NiMnV4O12 (space group P-1), (001) surface | r²SCAN (remark: on (001), next to O and V) | r²SCAN barrier height E_b for dissociative chemisorption of gaseous H2: 0.867 eV | H2 dissociation TS energy (r2SCAN): 0.87 eV | DFT-r2SCAN energy of side-by-side H2 dissociation products: 0.57 eV
Mn7ZnN2 (space group P4/mmm), (001) surface | r²SCAN (remark: on the MnZn side of (001), next to Mn) | r²SCAN barrier height E_b for dissociative chemisorption of gaseous H2: 0.165 eV | H2 dissociation TS energy (r2SCAN): 0.16 eV
AlLiRuSi (space group No. 216), (110) surface | the study of a molecule's splitting in DFT (r²SCAN, on a path from the gas that only a learned potential relaxed) (remark: on (110)) | r²SCAN barrier height E_b for dissociative chemisorption of gaseous H2: 0 eV
Ga4Gd2RuSn2 (space group No. 139), (001) surface | r²SCAN (remark: on (001), next to Gd and Sn) | r²SCAN barrier height E_b for dissociative chemisorption of gaseous H2: 0.97 eV | activation barrier E_a for H2(ads) dissociation calculated with the r2SCAN functional: 1.08 eV | H2 dissociation TS energy (r2SCAN): 0.97 eV | DFT-r2SCAN energy of side-by-side H2 dissociation products: 0.87 eV